IrAg6Cl12 (space group R-3) | r2SCAN+rVV10 | occupation n_4d per Ag atom: 9.7 | silver 4d band centre (filled states only, Fermi level at zero): -2.72 eV | occupation n_5d per Ir atom: 7.2 | iridium 5d band centre (filled states only, Fermi level at zero): -3.00 eV | occupation n_3p per Cl atom: 5.4 | chlorine 3p band centre (filled states only, Fermi level at zero): -3.16 eV
Mg4Cu (space group I4/m) | r2SCAN | occupation n_3d per Cu atom: 9.9 | copper 3d band centre (filled states only, Fermi level at zero): -3.37 eV
Y<sub>3</sub>Pd<sub>4</sub>Zn<sub>2</sub> (space group C2/m) | r2SCAN | occupation n_4d per Y atom: 2.0 | yttrium 4d band centre (filled states only, Fermi level at zero): -2.47 eV | occupation n_4d per Pd atom: 9.4 | palladium 4d band centre (filled states only, Fermi level at zero): -3.30 eV | occupation n_3d per Zn atom: 10 | zinc 3d band centre (filled states only, Fermi level at zero): -7.36 eV
SrPdGeSi2 (space group I4mm) | r2SCAN | occupation n_4d per Pd atom: 9.3 | palladium 4d band centre (filled states only, Fermi level at zero): -4.28 eV | occupation n_4s per Ge atom: 1.5 | germanium 4s band centre (filled states only, Fermi level at zero): -8.71 eV | occupation n_4p per Ge atom: 3.0 | germanium 4p band centre (filled states only, Fermi level at zero): -3.48 eV